Calculated properties

We ran r²SCAN+rVV10 on orthorhombic AlTaCl₈ [Cmcm] and found that its average volume per atom is 26.7 Å^3/atom.
When cubic IrPt₃Sn₈ [Pm3̄m] is calculated with DFT-LDA (remark: doubtful), the density of states within about 0.4 eV of the Fermi energy is 0.399 states/eV per atom.